Calculated properties

Calculations on CsNdNb2O7 (P4/mmm) with r2SCAN (remark: has imaginary modes; without LO-TO splitting) yield a top zone-centre optical mode of 929 1/cm. Calculations on LiCo2P3O10 (P21/m) with r2SCAN+U (remark: without LO-TO splitting) yield a top zone-centre optical mode of 1246 1/cm. With r2SCAN, we obtain for YAlO3 (P21/m) (remark: without LO-TO splitting) a top zone-centre optical mode of 784 1/cm. Calculations on Mg2HgZnTe4 (Pmm2) (+1.6% biaxial strain in the (100) plane, other dimensions held) with r2SCAN (remark: without LO-TO splitting) yield a top zone-centre optical mode of 252 1/cm. Calculations on CoCuTi2 (Imm2) with MACE-MPA-0 (machine-learned potential) (remark: without LO-TO splitting) yield a top zone-centre optical mode of 233 1/cm. With HSE06, we obtain for SrFePtP2 (I-4m2) (remark: without LO-TO splitting) a top zone-centre optical mode of 406 1/cm. Calculations on SrMgZn2Si2 (P-3m1) with PBEsol (remark: without LO-TO splitting) yield a top zone-centre optical mode of 306 1/cm. With PET-OMat-S (machine-learned potential), we obtain for Pu3Si2 (P4/mbm) (remark: without LO-TO splitting) a top zone-centre optical mode of 352 1/cm. Calculations on CsNa2TaS4 (I-42m) with PBEsol (remark: without LO-TO splitting) yield a top zone-centre optical mode of 429 1/cm. Calculations on GdAgSe2 (I41md) with r2SCAN+rVV10 (remark: has imaginary modes; without LO-TO splitting) yield a top zone-centre optical mode of 186 1/cm. Calculations on C3Si7 (I-4m2) with r2SCAN (remark: without LO-TO splitting) yield a top zone-centre optical mode of 792 1/cm. Calculations on HfMnCuRh (F-43m) with HSE06 (remark: without LO-TO splitting) yield a top zone-centre optical mode of 201 1/cm. Calculations on BaAg(CO3)2 (C2/c) with r2SCAN (remark: without LO-TO splitting) yield a top zone-centre optical mode of 1528 1/cm.